First-principles data

We ran r²SCAN+rVV10 on CaCl<sub>6</sub>GeLi<sub>2</sub> (C2/c) and found that its average electron effective mass is 2.40 m_e.

When CoFeHfSc (P4mm) is calculated with DFT (r2SCAN), the abs. cross section per particle volume (small sphere in water, 400–700 nm) is 11 μm²/μm³ and the abs. cross section per particle volume (small sphere in water, 700–1350 nm) is 4.6 μm²/μm³.